Within r²SCAN+rVV10, rhombohedral In2TaNb2S6 in R32 is found to have an abs(CQ) for Ta of 839 MHz, a position of the highest-frequency peak in the tantalum NQR spectrum of 180 MHz, a Nb-site Vzz of -2.50 ×10²¹ V/m², a η of the EFG at Nb of 0.00, an abs(CQ) for Nb of 19.3 MHz and a position of the highest-frequency peak in the niobium NQR spectrum of 3.22 MHz.

Within r²SCAN+rVV10, monoclinic Ba6As2ON in P2_1/c is found to have an abs(CQ) for O of 0.215 MHz, a position of the highest-frequency peak in the oxygen NQR spectrum of 0.062 MHz, a N-site Vzz of 0.31 ×10²¹ V/m², a η of the EFG at N of 0.41, an abs(CQ) for N of 0.151 MHz and a position of the highest-frequency peak in the nitrogen NQR spectrum of 0.129 MHz.

Within r²SCAN, orthorhombic La2ZrTiIr2 in Ibam is found to have an abs(CQ) for Zr of 28.3 MHz, a position of the highest-frequency peak in the zirconium NQR spectrum of 8.00 MHz, a Ti-site Vzz of 2.59 ×10²¹ V/m², a η of the EFG at Ti of 0.56, an abs(CQ) for Ti of 15.5 MHz and a position of the highest-frequency peak in the titanium NQR spectrum of 3.21 MHz.

Within r²SCAN+U, MnCrVO4 in Imma is found to have an abs(CQ) for Cr of 5.00 MHz, a position of the highest-frequency peak in the chromium NQR spectrum of 2.58 MHz, a V-site Vzz of 7.35 ×10²¹ V/m², a η of the EFG at V of 0.99, an abs(CQ) for V of 9.24 MHz and a position of the highest-frequency peak in the vanadium NQR spectrum of 1.77 MHz.